When the Pt3Nb–amorphous ZrO2 interface is calculated with r2SCAN (remark: a learned potential made the glass; this method failed a lab check: effective work function on HfO₂), the effective work function is 4.64 eV.
When the crystalline RuZn–amorphous HfO2 interface is calculated with r2SCAN (remark: a learned potential made the glass; this method failed its lab check), the effective work function is 4.411 eV.